Computed values

r2SCAN+rVV10 run on rhombohedral Cs3Np3ZrSe8 (space group R-3m) finished: Zr–Se nearest-neighbor distance = 2.74 angstrom, Np–Se nearest-neighbor distance = 2.92 angstrom, Cs–Se nearest-neighbor distance = 3.57 angstrom
optB88-vdW run on hexagonal AuPb (space group P63/mmc), at the lattice parameters of AuSn finished: bulk modulus B = 91 GPa
r2SCAN run on Sc3Hf5N8 (space group R-3m) finished: formation enthalpy = -2.06 eV/atom
HSE06 run on Cs2Ce3S6 (space group C2/m) finished: calculated band gap Eg = 1.39 eV
r2SCAN+rVV10 shifted to the HSE06 gap run on monoclinic In2RuI8 (space group C2/m) finished: calculated absorption onset relative to the band gap = 0.32 eV, direct absorption onset at α = 10 μm⁻¹ = 3.05 eV, direct absorption coefficient at 589 nm = 0.052 per μm, ideal solar conversion efficiency of a 0.5 micron thick PV cell without phonon-assisted absorption = 14.5 %
r2SCAN run on orthorhombic Zr2Ni2Ga (space group Immm) finished: ε″ (interband, 3 eV) = 13, ε″ (interband, 5 eV) = 8.8
r2SCAN with HSE06 band edges run on α-lithium orthoborate, v_Li center, crystallographic site 4e, x/a = 0.22, y/b = 0.02, z/c = 0.89 (remark: further charges may be stable) finished: unpaired-electron count n_unp at a net charge of 0 = 1, unpaired-electron count n_unp at a net charge of -1 = 0.00
PET-MAD-S 1.6 (machine-learned potential) run on monoclinic In4SbP3 (space group Cm) finished: polycrystalline longitudinal sound velocity = 4.340 km/s, transverse acoustic velocity vT in polycrystalline form = 2.340 km/s, elastic Debye temperature θD = 256.6 K
PBEsol run on VNbC2 (space group Pmm2) finished: bulk modulus B = 286 GPa
r2SCAN + SOC run on SrCuSbTe3 (space group P21/m), electrons (remark: The undoped crystal's own electrons and holes change the coefficient by 10 μV/K or more up to 10¹⁸ per cm³ at 600 K and up to 10¹⁹ at 900 K, and the second set's often at heavier doping and lower temperature too. Those values hang on the gap, and on giving electrons and holes the same relaxation time. r2SCAN usually makes a gap too narrow. HSE06 gives these bands a gap of 0.89 eV) finished: thermoelectric power (TEP) at 600 K with doping of 1e+18 per cubic centimetre = -273 μV/K, thermoelectric power (TEP) at 600 K with doping of 1e+19 per cubic centimetre = -294 μV/K, thermoelectric power (TEP) at 600 K with doping of 1e+20 per cubic centimetre = -133 μV/K, thermoelectric power (TEP) at 600 K with doping of 1e+21 per cubic centimetre = -48 μV/K
r2SCAN+rVV10 with HSE06 band edges run on monoclinic CsCdAsSe3 (space group P21/c), N_Se center, 4e (0.34, 0.65, 0.63), under optimal growth conditions for forming this defect finished: formation energy E_f of the defect with charge +1 for a Fermi level at the top of the valence band = 2.67 eV, formation energy E_f of the defect with charge 0 for a Fermi level at the top of the valence band = 2.85 eV, formation energy E_f of the defect with charge -1 for a Fermi level at the top of the valence band = 4.29 eV
r2SCAN+rVV10 with HSE06 band edges run on rhombohedral TlLuTe2 (space group R-3m), v_Te center, under the most favorable growth conditions for the defect (remark: further charges may be stable) finished: formation energy E_f of the defect with charge +2 for a Fermi level at the top of the valence band = 2.22 eV, formation energy E_f of the defect with charge +1 for a Fermi level at the top of the valence band = 2.23 eV, formation energy E_f of the defect with charge 0 for a Fermi level at the top of the valence band = 2.50 eV